r2SCAN predicts that SrHf2F11 in Ibam has an absolute value of the nuclear quadrupole coupling constant of hafnium of 1715 MHz and a highest nuclear quadrupole resonance frequency of hafnium of 343 MHz. r2SCAN gives Sr$_2$PdPt$_3$Ge$_4$ in P$\bar{4}$m2 an absolute value of the nuclear quadrupole coupling constant of palladium of 102 MHz and a highest nuclear quadrupole resonance frequency of palladium of 30.7 MHz. r2SCAN+rVV10 predicts that C12H16ClN5O2S in P-1 has an absolute value of the nuclear quadrupole coupling constant of chlorine of 10.8 MHz and a highest nuclear quadrupole resonance frequency of chlorine of 5.40 MHz. r2SCAN+rVV10 predicts that CsRbGeOS$_2$ in C2/m has an absolute value of the nuclear quadrupole coupling constant of rubidium of 12.3 MHz, a highest nuclear quadrupole resonance frequency of rubidium of 6.23 MHz, an electric field gradient V$_{zz}$ at Ge of 9.90 ×10²¹ V/m², an asymmetry parameter of the electric field gradient at Ge of 0.43, an absolute value of the nuclear quadrupole coupling constant of germanium of 46.9 MHz and a highest nuclear quadrupole resonance frequency of germanium of 7.70 MHz. r2SCAN gives La2Pd4AlSn in P-3m1 an absolute value of the nuclear quadrupole coupling constant of aluminum of 13.0 MHz, a highest nuclear quadrupole resonance frequency of aluminum of 3.89 MHz, an electric field gradient V$_{zz}$ at Sn of 7.28 ×10²¹ V/m² and an asymmetry parameter of the electric field gradient at Sn of 0.00. r2SCAN gives Mn2NiPtN in P4/mmm an absolute value of the nuclear quadrupole coupling constant of nickel of 7.33 MHz, a highest nuclear quadrupole resonance frequency of nickel of 3.66 MHz, an electric field gradient V$_{zz}$ at N of 1.79 ×10²¹ V/m², an asymmetry parameter of the electric field gradient at N of 0.00, an absolute value of the nuclear quadrupole coupling constant of nitrogen of 0.883 MHz and a highest nuclear quadrupole resonance frequency of nitrogen of 0.662 MHz. r2SCAN predicts that CrRuZn in I4mm has an absolute value of the nuclear quadrupole coupling constant of ruthenium of 52.1 MHz, a highest nuclear quadrupole resonance frequency of ruthenium of 15.6 MHz, an electric field gradient V$_{zz}$ at Zn of -2.58 ×10²¹ V/m², an asymmetry parameter of the electric field gradient at Zn of 0.00, an absolute value of the nuclear quadrupole coupling constant of zinc of 7.62 MHz and a highest nuclear quadrupole resonance frequency of zinc of 2.29 MHz. r2SCAN predicts that ZrTiAl in P6$_3$/mmc has an absolute value of the nuclear quadrupole coupling constant of titanium of 22.7 MHz, a highest nuclear quadrupole resonance frequency of titanium of 4.86 MHz, an electric field gradient V$_{zz}$ at Al of 1.24 ×10²¹ V/m², an asymmetry parameter of the electric field gradient at Al of 0.00, an absolute value of the nuclear quadrupole coupling constant of aluminum of 4.38 MHz and a highest nuclear quadrupole resonance frequency of aluminum of 1.31 MHz. r2SCAN+rVV10 gives C$_{21}$H$_{15}$BrO in P$\bar{1}$ an absolute value of the nuclear quadrupole coupling constant of bromine of 551 MHz and a highest nuclear quadrupole resonance frequency of bromine of 276 MHz. r2SCAN gives Ti2V2Ir in I4/mmm an absolute value of the nuclear quadrupole coupling constant of vanadium of 4.07 MHz and a highest nuclear quadrupole resonance frequency of vanadium of 0.868 MHz. r2SCAN+rVV10 predicts that In8GaBi6 in R-3 has an absolute value of the nuclear quadrupole coupling constant of bismuth of 83.8 MHz and a highest nuclear quadrupole resonance frequency of bismuth of 13.2 MHz. r2SCAN gives TbNiIn2 in Cmcm an absolute value of the nuclear quadrupole coupling constant of indium of 171 MHz and a highest nuclear quadrupole resonance frequency of indium of 28.5 MHz.